First-principles data

Pnma GeSe(100) on P63mc AlN(10-10) by r2SCAN+rVV10 with HSE06 band edges → valence-band offset (GeSe minus AlN) 1.53 eV, conduction-band offset (GeSe minus AlN) -2.79 eV